With harmonic phonons in HSE06 (as a correction to r2SCAN's), we obtain for Li9O4 (P-31m) (element: O) a root-mean-square displacement of O along one axis at 0 K by HSE06 of 0.0562 Å and a root-mean-square displacement of O along one axis at 298 K by HSE06 of 0.076 Å.